Simulation summary

Calculations on hexagonal Zr4InC2S (#187) with DFT (r2SCAN) yield an ab-plane electron-phonon resistivity at 300 K of 15.78 μΩ cm, a c-axis resistivity due to electron-phonon scattering at 300 K of 45.99 μΩ cm, a dimensionless electron–phonon coupling λ_el-ph of 0.153 and an average distance an electron travels between collisions at 300 K of 15.54 nm.

With DFT (r2SCAN), we obtain for tetragonal bismuthyl chloride (#129) a cohesive energy of 3.53 eV atom⁻¹.

Calculations on triclinic Cu2Mg7O9 (#2) with DFT (r2SCAN) yield a CBM effective mass of 7.20 m0.

With DFT (r2SCAN), we obtain for hexagonal Hf6RuBi2 (#189) a n(Hf 5d) per atom summed over filled states of 3.1, a Hf 5d-band center vs. E_F (occupied states) of -1.95 eV, a n(Ru 4d) per atom summed over filled states of 7.3, a Ru 4d-band center vs. E_F (occupied states) of -2.79 eV, a n(Bi 6s) per atom summed over filled states of 1.5 and a Bi 6s-band center vs. E_F (occupied states) of -12.04 eV.

Calculations on TaTi2InB (P4/mmm) with PET-OMat-S (machine-learned potential) yield a compression modulus of 143 GPa.

Calculations on trigonal CaBeAlSiSb (#156) with DFT (r2SCAN) yield a magnetic moment of 0.00 μB per atom.

Calculations on TiS (P63/mmc) (+1.5% shear strain between [11-20] and [1-100]) with DFT (r2SCAN) yield a lowest ω_opt(Γ) (< 0 if imaginary) of 242.4 cm-1.

Calculations on orthorhombic ordered Ba0.5Sr0.5Au (#38) with DFT (r2SCAN) yield a λ_dip (reflectance) of 500 nm and a dip reflectance of 29 %.